EuMo(PO₄)₂ (P1̄, #2), Mössbauer signal from 151Eu nuclei by r²SCAN → Eu Mössbauer isomer shift with respect to EuF₃ -7.0 mm/s
Na₃Ca₂EuBiSb₂ (Amm2, #38), Mössbauer signal from 151Eu nuclei by r²SCAN+rVV10 → Eu Mössbauer isomer shift with respect to EuF₃ -11.7 mm/s, Eu quadrupole coupling constant 13.49 mm/s, main component V_zz of the EFG tensor at Eu 10.7 ×10²¹ V/m², η of the EFG at Eu 0.06